DFT results

Calculations on Ta2NbRu (Fm-3m) with DFT-HSE06 (remark: doubtful: it includes the strain energy of another functional's geometry) yield a formation energy from the elements of -0.36 eV per atom.
With DFT-r2SCAN, we obtain for SrAl2Sb2O7 (R32) an average QTAIM atomic volume of Sr of 18.5 Å3, an average QTAIM atomic volume of Al of 3.5 Å3, an average QTAIM atomic volume of Sb of 22.5 Å3 and an average QTAIM atomic volume of O of 17.6 Å3.
With HISS, we obtain for BaSrBi10 (#12) (remark: doubtful: it relaxed to a cell whose proportions differ from the given one's by over 8%) a volume per atom of 35.1 Å^3/atom.
Calculations on Cd4SbP3 (#7) (temperature: 600, bands: hse06, carriers: holes, doping: 19) with derived from AMSET without the carriers' screening of phonons (r2SCAN's bands fitted to HSE06's, with spin-orbit coupling), and from the phonons' Boltzmann equation (r2SCAN+rVV10) yield a p-type zT_max at 600 K with κ_lat extrapolated from 300 K of 1.08.
Calculations on a (010)-oriented surface of MnSeO3 (manganese selenite) (#14) (terminated by Se (out of SeO) over a half-occupied layer of Mn2O4, O (out of SeO), O, Mn, O, SeO, SeO, O, Mn, O and SeO) with r2SCAN+U yield a m_loc of the uppermost Mn sites of 4.12 μ_B.
Calculations on Ba3WO5Cl2 (Cmcm) with DFT-r2SCAN yield a dE_g/dP of 16.2 meV/GPa, a theoretical slope of E_g versus the natural logarithm of volume of -0.75 eV, a theoretical direct-gap volume deformation potential a_V of -0.79 eV and an inverse volume compressibility of 46.3 GPa.
With DFT-r2SCAN, we obtain for LaTaN3 (#8) (remark: without LO-TO splitting) a highest Γ-point phonon frequency of 858 1/cm.
Calculations on Ti2Ni2Ga (#71) with DFT-r2SCAN yield an abs. cross section per particle volume (small sphere in water, 400–700 nm) of 13 μm²/μm³ and an abs. cross section per particle volume (small sphere in water, 700–1350 nm) of 5.2 μm²/μm³.
Calculations on a cubic CsPbBr3(100)/monoclinic Ga2O3(100) stack with r2SCAN+rVV10 with HSE06 band edges yield an E_v(CsPbBr3) - E_v(Ga2O3) of 2.86 eV and an E_c(CsPbBr3) - E_c(Ga2O3) of -0.281 eV.
With DFT-r2SCAN, we obtain for CeTcH4 (Ama2) a formation energy from the elements of -0.48 eV per atom.
Calculations on Cd3HgTe4 (#160) (under 2 GPa pressure) with PET-MAD-S 1.6 (machine-learned potential) yield a wavenumber of the lowest-lying optical phonon at the Brillouin zone centre (negative if imaginary) of 17.25 1/cm.
Calculations on 2H-barium nickelate with r2SCAN+U yield a theoretical smallest direct band-gap energy E_g,dir of 2.00 eV.
With r2SCAN+SOC, we obtain for positive charge carriers (holes) in Ba3(BO3)(PO4) (#186) a peak relaxation-time-normalized power factor at room temperature of 7.2 ×10¹⁰ W/(m K² s), a peak relaxation-time-normalized power factor at 600 K of 12 ×10¹⁰ W/(m K² s) and a peak relaxation-time-normalized power factor at 900 K of 15 ×10¹⁰ W/(m K² s).
With DFT (LDA), we obtain for TaFe4Zn (#216) a volume per atom of 11.6 Å^3/atom.
With derived from AMSET without the carriers' screening of phonons (r2SCAN's bands fitted to HSE06's, with spin-orbit coupling), and from the phonons' Boltzmann equation (r2SCAN+rVV10), we obtain for GeSiTe3 (R-3) (temperature: 300) a maximum n-type thermoelectric figure of merit at 600 K (κ_L scaled from 300 K) of 2.48.
With DFT-r2SCAN, we obtain for Mn2Pd5Ga (#55) a nearest-neighbour bond length d(Pd–Ga) of 2.56 Å and a nearest-neighbour bond length d(Mn–Pd) of 2.67 Å.